Simulation summary

- tetragonal Pd$_9$BiSb$_2$ in P4/mmm, tetragonal: DFT-r2SCAN computed band gap E$_g$ 0.00 eV